Simulation summary

PdSnAs [No. 14]; r²SCAN; rigidity modulus: 39.7 GPa; Young's modulus E: 105 GPa; negative ratio of transverse to axial strain: 0.32; D_calc: 8.11 g/cm3; inverse volume compressibility: 93.2 GPa; A^U: 3.1